Task: estimate the r²SCAN result for Zr2Co3Os in R-3m.
Answer: total spin moment 3.95 μB per formula unit

Q: What does r2SCAN+rVV10 give for SO in P2₁?
A: The total magnetic moment is 0.00 μB/formula unit.